DFT results

Crystal	Space group	System	Theory	Result
ZnO	F-43m, #216	-1% uniaxial strain along [001]	PBE+D3(BJ)	strain energy per atom 0.249 meV atom⁻¹; tension-positive uniaxial stress -0.658 GPa
ordered Mg0.5Hg0.5Se	R3m, #160	+2% biaxial strain in the (10-10) plane, other dimensions held	DFT (PBEsol)	strain energy per atom 7.252 meV atom⁻¹; average in-plane normal stress (+ tensile, − compressive) 1.979 GPa
dolomite CaMgC2O6	R-3	-1% biaxial strain in the (0001) plane	DFT (PBEsol)	strain energy per atom 1.575 meV atom⁻¹; average in-plane normal stress (+ tensile, − compressive) -2.123 GPa
MgO	Fm-3m	+2.25% shear strain between [001] and [110]	PBE+D3(BJ)	strain energy per atom 2.272 meV atom⁻¹; shearing stress 3.402 GPa
Pb2ZrSnO6	Cm, #8	+2.4% biaxial strain in the (001) plane	DFT (PBEsol)	strain energy per atom 10.97 meV atom⁻¹; average in-plane normal stress (+ tensile, − compressive) 5.099 GPa
TaS2	-	two-dimensional crystal, +1.5% biaxial strain in its plane	PET-MAD-S 1.6 (machine-learned potential)	strain energy per atom 3.384 meV atom⁻¹; mean in-plane stress (σxx + σyy)/2 (negative in compression) 1.107 N/m
greenockite (CdS)	-	+1% biaxial strain in the (0001) plane	Stillinger-Weber (force field)	strain energy per atom 2.115 meV atom⁻¹; average in-plane normal stress (+ tensile, − compressive) 1.343 GPa
berndtite (SnS2)	P-3m1, #164	-0.8% biaxial strain in the (0001) plane	PBE+D3	strain energy per atom 1.325 meV atom⁻¹; average in-plane normal stress (+ tensile, − compressive) -1.141 GPa